Formula  Symmetry  Functional  Remark  Result
SrSn2P2  R-3m  r2SCAN+rVV10  -  elastic tensor component C11 115 GPa; elastic tensor component C12 31.1 GPa; elastic tensor component C13 29.2 GPa; elastic tensor component C33 67.3 GPa; elastic tensor component C44 50.9 GPa; elastic tensor component C14 -21.9 GPa
Zr₃RhO  Cmcm, #63  r2SCAN  -  elastic tensor component C44 58.7 GPa; elastic tensor component C55 91.7 GPa; elastic tensor component C66 91.5 GPa
Ti3Co2In  P4/mmm  r2SCAN  -  elastic tensor component C11 237 GPa; elastic tensor component C12 55.1 GPa; elastic tensor component C13 98.0 GPa; elastic tensor component C33 196 GPa; elastic tensor component C44 80.5 GPa; elastic tensor component C66 64.9 GPa
hexagonal Laves phase HoMg₂  -  r2SCAN  -  elastic tensor component C11 83.6 GPa; elastic tensor component C12 30.6 GPa; elastic tensor component C13 22.5 GPa; elastic tensor component C33 92.7 GPa; elastic tensor component C44 22.5 GPa
Ca₃Y₂TaN₆  C2/m, #12  r2SCAN  -  elastic tensor component C44 82.6 GPa; elastic tensor component C55 85.2 GPa; elastic tensor component C66 103 GPa; elastic tensor component C15 0.9 GPa; elastic tensor component C25 -2.2 GPa; elastic tensor component C35 -1.9 GPa
HoPtAs  P63/mmc  r2SCAN  -  elastic tensor component C11 236 GPa; elastic tensor component C12 152 GPa; elastic tensor component C13 68.6 GPa; elastic tensor component C33 151 GPa; elastic tensor component C44 49.9 GPa
Y₄ScSb₅  I4/m, #87  r2SCAN+rVV10  -  elastic tensor component C11 145 GPa; elastic tensor component C12 35.2 GPa; elastic tensor component C13 19.6 GPa; elastic tensor component C33 159 GPa; elastic tensor component C44 27.4 GPa; elastic tensor component C66 42.9 GPa
Cu₂ZnSiTeS₃  Cm, #8  r2SCAN  -  elastic tensor component C44 47.9 GPa; elastic tensor component C55 46.4 GPa; elastic tensor component C66 21.8 GPa; elastic tensor component C15 -0.4 GPa; elastic tensor component C25 -2.4 GPa; elastic tensor component C35 0.5 GPa
CaAu₂InAl  P4/nmm, #129  r2SCAN  -  elastic tensor component C11 111 GPa; elastic tensor component C12 50.9 GPa; elastic tensor component C13 71.0 GPa; elastic tensor component C33 122 GPa; elastic tensor component C66 21.4 GPa
C₁₈H₃₂Cl₂CoN₁₂O₄  P1̄, #2  r2SCAN+rVV10  -  elastic tensor component C11 21.3 GPa; elastic tensor component C12 9.9 GPa; elastic tensor component C13 14.0 GPa; elastic tensor component C22 15.6 GPa; elastic tensor component C23 13.5 GPa; elastic tensor component C33 27.4 GPa
Sr₂GdRuO₆  C2/m, #12  r2SCAN  -  elastic tensor component C11 244 GPa; elastic tensor component C12 75.6 GPa; elastic tensor component C13 116 GPa; elastic tensor component C22 234 GPa; elastic tensor component C23 116 GPa; elastic tensor component C33 231 GPa
NbPd₂Te₃  P2₁/m, #11  r2SCAN+rVV10  -  elastic tensor component C46 12.4 GPa
Cd(XeF2)(BF4)2  P21/c  r2SCAN+rVV10  -  elastic tensor component C46 -4.3 GPa
CuMn2Te4  Fd-3m  r2SCAN+rVV10  -  elastic tensor component C11 78.8 GPa; elastic tensor component C12 47.5 GPa; elastic tensor component C44 21.2 GPa
UGe2  Cmmm  r2SCAN  -  elastic tensor component C44 75.2 GPa; elastic tensor component C55 77.6 GPa; elastic tensor component C66 68.1 GPa
Lu3ScO6  R-3  r2SCAN  -  elastic tensor component C15 9.6 GPa
In₃SnSe₆  P2₁/m, #11  r2SCAN+rVV10  elastically unstable  elastic tensor component C44 16.4 GPa; elastic tensor component C55 16.0 GPa; elastic tensor component C66 -4.4 GPa; elastic tensor component C15 -5.4 GPa; elastic tensor component C25 -0.8 GPa; elastic tensor component C35 -9.5 GPa
ScZr₂Al₃  Imma, #74  r2SCAN  -  elastic tensor component C44 96.0 GPa; elastic tensor component C55 43.7 GPa; elastic tensor component C66 96.3 GPa
LiCrMo₂O₈  P1̄, #2  r2SCAN+U  -  elastic tensor component C44 27.5 GPa; elastic tensor component C55 39.6 GPa; elastic tensor component C66 31.5 GPa; elastic tensor component C14 8.6 GPa; elastic tensor component C15 2.2 GPa; elastic tensor component C16 -6.1 GPa
C3H13CaO11P  P21  r2SCAN+rVV10  -  elastic tensor component C46 -0.4 GPa
Ca3Zn2In2  Cmmm  r2SCAN  -  elastic tensor component C44 31.7 GPa; elastic tensor component C55 34.4 GPa; elastic tensor component C66 38.2 GPa
LaIn2  Imma  r2SCAN  -  elastic tensor component C11 106 GPa; elastic tensor component C12 39.6 GPa; elastic tensor component C13 45.3 GPa; elastic tensor component C22 95.3 GPa; elastic tensor component C23 35.3 GPa; elastic tensor component C33 80.6 GPa
Sr₂IrSi₂  C2/m, #12  r2SCAN  -  elastic tensor component C46 4.4 GPa
W₃O₈  Pbam, #55  r2SCAN+U  -  elastic tensor component C11 367 GPa; elastic tensor component C12 136 GPa; elastic tensor component C13 54.7 GPa; elastic tensor component C22 259 GPa; elastic tensor component C23 33.8 GPa; elastic tensor component C33 762 GPa
MoRh₂Pt  Amm2, #38  r2SCAN  -  elastic tensor component C44 131 GPa; elastic tensor component C55 98.1 GPa; elastic tensor component C66 95.6 GPa
Ba₂BiGa₁₁O₂₀  Cm, #8  r2SCAN  -  elastic tensor component C11 144 GPa; elastic tensor component C12 60.3 GPa; elastic tensor component C13 60.5 GPa; elastic tensor component C22 178 GPa; elastic tensor component C23 76.5 GPa; elastic tensor component C33 185 GPa
Zr₂PdGa₃  Cm, #8  r2SCAN  -  elastic tensor component C44 79.7 GPa; elastic tensor component C55 62.3 GPa; elastic tensor component C66 73.2 GPa; elastic tensor component C15 11.5 GPa; elastic tensor component C25 5.4 GPa; elastic tensor component C35 0.7 GPa
CrCuAl  P4/nmm  r2SCAN  -  elastic tensor component C11 175 GPa; elastic tensor component C12 77.3 GPa; elastic tensor component C13 72.3 GPa; elastic tensor component C33 186 GPa; elastic tensor component C44 111 GPa; elastic tensor component C66 128 GPa
Ba₄AgTa₃O₁₂  Im3̄m, #229  r2SCAN  -  elastic tensor component C11 252 GPa; elastic tensor component C12 90.8 GPa; elastic tensor component C44 57.3 GPa
C₁₆H₁₂N₂S₂  P2₁/m, #11  r2SCAN+rVV10  -  elastic tensor component C11 27.7 GPa; elastic tensor component C12 6.8 GPa; elastic tensor component C13 18.6 GPa; elastic tensor component C22 33.7 GPa; elastic tensor component C23 6.4 GPa; elastic tensor component C33 21.8 GPa
La₃Co₂Sn₄  C2/m, #12  r2SCAN  -  elastic tensor component C44 36.1 GPa; elastic tensor component C55 26.5 GPa; elastic tensor component C66 56.4 GPa; elastic tensor component C15 9.6 GPa; elastic tensor component C25 6.4 GPa; elastic tensor component C35 -9.3 GPa
V₂W₂Mo₅  P1̄, #2  r2SCAN  -  elastic tensor component C11 398 GPa; elastic tensor component C12 200 GPa; elastic tensor component C13 206 GPa; elastic tensor component C22 416 GPa; elastic tensor component C23 178 GPa; elastic tensor component C33 418 GPa